[r2SCAN+U] Na2NiGaF7 (space group Imma): average volume per atom = 12 Å^3/atom
[PBEsol] rhombohedral sodium azide, P = 7.5 GPa: wavenumber of the lowest-lying optical phonon at the Brillouin zone centre (negative if imaginary) = 151.9 cm^-1
[r2SCAN] ScNi4Ga (space group F-43m): density = 7.73 g/cm3, decomposition energy (negative if stable) = 20 meV per atom, cohesive energy per atom = 4.65 eV per atom, D(EF) = 0.75 per eV per atom
[r2SCAN] tetragonal KAl2F7 (space group #139): average volume per atom = 11 Å^3/atom
[PBEsol] cubic YMg (space group #221), constrained to the YZn lattice: λ = 0.416, electron MFP at 300 K = 3.482 nm
[r2SCAN+D4] BeCl2 (space group P-3m1), sheet, 3 layers: cleaving energy = 0.2 J/m^2
[r2SCAN] trigonal BNTe (space group #150): total magnetic moment per atom = 0.0 μB/atom
[r2SCAN] tetragonal LiTlF2 (space group #129): total magnetic moment per atom = 0.0 μB/atom
[HSE06] monoclinic ordered In0.5Al0.5Cl3 (space group #5): calculated minimum vertical gap between the valence and conduction bands = 5.30 eV
[rev-vdW-DF2] beta-titanium(III) chloride (space group #193): total magnetic moment per atom = 0.0 μB/atom
[PBEsol] half-Heusler ScPdSb: shear modulus (VRH average) = 51.20 GPa, polycrystalline Young's modulus (Hill) = 133.2 GPa, stiffness matrix element C11 = 164.9 GPa, stiffness matrix element C12 = 84.91 GPa, stiffness matrix element C44 = 60.39 GPa, highest Γ-point phonon frequency of the simulation cell = 235.6 cm^-1
[r2SCAN+D4] ScHS (space group P-6m2): electron band mass = 0.87 mₑ
[SevenNet-0 (machine-learned potential)] rhombohedral Hf2CP (space group #160): bulk modulus K = 123 GPa
[time-dependent LDA] orthorhombic ScCrB4 (space group #65): TDDFT principal electron energy-loss peak position = 22.5 eV
[MACE-MPA-0 (machine-learned potential)] niccolite (nickel arsenide): formation energy per atom = -0.3 eV per atom; vs observed: formation enthalpy = -72 kJ/mol (hexagonal, 298 K)
[r2SCAN+rVV10] orthorhombic CsCdAuTe2 (space group #67): average volume per atom = 36 Å^3/atom
[PBE] AuAl (space group P213): density = 10.88 g/cm3, decomposition energy (negative if stable) = 78 meV per atom, cohesive energy per atom = 3.57 eV per atom, D(EF) = 0.18 per eV per atom; vs observed: AuAl (distorted MnP (B31) type, P21/m): density = 11 g/cm³ (X-ray density, Guinier X-ray diffraction)
[r2SCAN+rVV10] rhombohedral BaBiPo8 (space group #166): average volume per atom = 38 Å^3/atom
[PBE] tetragonal VBO4 (space group #82): formation energy per atom = -2.4 eV per atom
[PBEsol+DMFT at 600 K with a fixed double counting, paramagnetic] monoclinic Hf2CrFeGe2 (space group #11), double counting: fixed, kelvin: 600: DMFT spectral gap in the paramagnetic state = 0.0 eV, DMFT local moment m_loc on long timescales = 1.6 Bohr magnetons, DMFT instantaneous local magnetic moment = 2.62 Bohr magnetons
[r2SCAN+U] orthorhombic NiCo3O4 (space group #31): density = 5.25 g/cm3, decomposition energy (negative if stable) = 80 meV per atom
[PBEsol] tetragonal WTaGe2Si2 (space group #99) (remark: without LO-TO splitting): highest Γ-point phonon frequency = 358 cm^-1
[r2SCAN] hexagonal HfAuAl (space group #186), NSP calculation: formation energy per atom = -0.6 eV per atom
[PBEsol] rhombohedral TiOF (titanium(III) oxyfluoride) (space group #166), under biaxial strain of -1% in the (0001) plane: total magnetic moment per atom = 0.3 μB/atom